Computed values

We ran HSE on Ti2SeS [Imma, orthorhombic] (remark: doubtful: it relaxed to a cell whose proportions differ from the given one's by over 8%) and found that its density of states within about 0.2 eV of the Fermi level is 0.438 states/eV per atom.
We ran r²SCAN on HfNb4Sb4 [I4/m, tetragonal] and found that its quadrupole coupling size (Nb) is 34.6 MHz, its highest NQR line (Nb) is 5.68 MHz, its field gradient Vzz (Sb) is -14.1 ×10²¹ V/m², its field gradient's asymmetry (Sb) is 0.07, its quadrupole coupling size (Sb) is 186 MHz and its highest NQR line (Sb) is 55.6 MHz.